Computed values

| crystal | symmetry | case | method | phonon frequency below which 50% of the heat is carried for a grain size of 100 nm [1/cm] | phonon frequency below which 90% of the heat is carried for a grain size of 100 nm [1/cm] |
|---|---|---|---|---|---|
| Y2CoGeO6 | P21/c | at a temperature of 300 K | r2SCAN+U | 88 | 257 |
| Ca3Cu2O4Cl2 | I4/mmm | at a temperature of 300 K | DFT-r2SCAN | 121 | 408 |
| Ca2MnSbO6 | P-1 | at 600 K | r2SCAN+U | 84 | 351 |
| CaSc2Se4 | P2/m | at a temperature of 300 K | r2SCAN+rVV10 | 83 | 176 |
| Ca2Ta2O7 | C2/m | at a temperature of 600 K | DFT-r2SCAN | 54 | 309 |
| AmI2 | P21/c | at a temperature of 300 K | r2SCAN+rVV10 | 24 | 71 |
| Pr3Sb5O12 | I-43m | at a temperature of 300 K | DFT-r2SCAN | 36 | 200 |
| BaSm2NiO5 | Immm | at a temperature of 300 K | r2SCAN+U | 77 | 295 |
| CuAlCr4Te8 | F-43m | at 300 K | r2SCAN+rVV10 | 52 | 93 |
| TlV3O8 | P21/m | at 300 K | DFT-r2SCAN | 133 | 513 |
| half-Heusler TiPtSn | F-43m | at 600 K | DFT-r2SCAN | 71 | 163 |
| ErAsTe | Pnma | at a temperature of 300 K | DFT-r2SCAN | 64 | 121 |
| Sr4PtO6 | R-3c | at a temperature of 600 K | DFT-r2SCAN | 71 | 188 |
| MgCo2S4 | Fd-3m | at a temperature of 300 K | DFT-r2SCAN | 103 | 260 |
| La4O4Se3 | Amm2 | at a temperature of 300 K | DFT-r2SCAN | 67 | 316 |
| ZnMnIrO6 | P-31c | at a temperature of 300 K | r2SCAN+U | 85 | 261 |
| Ca2BrClF2 | P4mm | at a temperature of 300 K | r2SCAN+rVV10 | 86 | 259 |
| Zn2GeSiN4 | P21 | at 300 K | DFT-r2SCAN | 105 | 189 |
| hexagonal FeGe | P6/mmm | at a temperature of 300 K | DFT-r2SCAN | 129 | 233 |
| Sr3BiAs | Pmmn | at 300 K | r2SCAN+rVV10 | 67 | 133 |
| KNaLaNbO5 | P4/nmm | at 300 K | DFT-r2SCAN | 67 | 385 |
| MgPdPt2O6 | Cmmm | at a temperature of 600 K | DFT-r2SCAN | 105 | 343 |
| CaZnGeO4 | Cmcm | at a temperature of 300 K | DFT-r2SCAN | 86 | 217 |
| ZnMnO2 | I-42d | at a temperature of 300 K | r2SCAN+U | 88 | 184 |